compound  space group  functional  size of the Nb NMR quadrupolar coupling C$_Q$ [MHz]  highest NQR transition frequency for Nb [MHz]
Tl$_2$PbNb$_2$O$_7$  C2/m, no. 12  r2SCAN+rVV10  56.4  9.36